Compound & Symmetry & Theory & Magnetic anisotropy constant [MJ/m³] & Magnetic anisotropy energy [meV per magnetic atom] \\
\hline
Na₂CoGa₂O₆ & C2/m & r²SCAN with spin–orbit coupling & 0.044 & 0.033 \\